Calculated properties

- Sn2GeS6 (#12): rev-vdW-DF2 conventional cell volume 394.4 Å³, number of formula units Z 2, volume per atom 21.91 Å³